PET-OMat-S (machine-learned potential) gives La2Ru4ZnGe3 in P-4m2 a unit cell volume of 188.8 Å³ and a number of atoms in the cell of 10.
r²SCAN+U predicts that Sc2V3O8 in P-1 has a unit cell volume (Z = 1) of 142.0 Å³.
r²SCAN+U+rVV10 gives MnNbI4 in P2/m a unit cell volume (6 atoms) of 201.0 Å³ and a volume per atom of 33.50 Å³.
OFR2 predicts that Zr3SiSe in Cmcm has a unit cell volume (Z = 4) of 408.6 Å³.
HSE06 hybrid DFT gives MnZnCd2In3 in C2/m a unit cell volume (14 atoms) of 325.3 Å³.
DFT-LDA predicts that Li12Bi3Sb in Pm-3m has a unit cell volume of 278.3 Å³ and a number of formula units Z of 1.
vdW-DF2 gives Ti2RuSi2 in C2/m a unit cell volume of 155.8 Å³ and a number of formula units Z of 2.
r2SCAN meta-GGA predicts that BaSi6 in Cmcm has a unit cell volume of 561.4 Å³, a number of formula units Z of 4 and a volume per atom of 20.05 Å³.
r2SCAN meta-GGA gives PuTaN3 in Pnma a unit cell volume (Z = 4) of 248.6 Å³ and a volume per atom of 12.43 Å³.
r²SCAN+rVV10 predicts that Gd8O8Br3 in C2/m has a unit cell volume (Z = 2) of 750.5 Å³.
r2SCAN meta-GGA gives Ca2BeN2 in I4/mmm a unit cell volume of 144.5 Å³ and a number of atoms in the cell of 10.
HSE06 hybrid DFT gives BeCd3Te4 in P-43m a unit cell volume of 252.8 Å³, a number of atoms in the cell of 8 and a volume per atom of 31.60 Å³.